Task: estimate the r2SCAN result for LuLiK₂F₆ in Fm3̄m.
Answer: magnetic moment per atom 0.00 μB/atom

Q: What does r2SCAN+rVV10 give for RhI₂Cl in C2/m?
A: The electron DOS mass is 1.75 mₑ, the electron effective mass in the lightest direction is 0.73 mₑ, the maximum directional electron effective mass is 3.75 mₑ, the energy separation to the next conduction band at the CBM is 0.33 eV, the hole density-of-states effective mass is 3.11 mₑ and the m_h* along the lightest direction is 1.56 mₑ.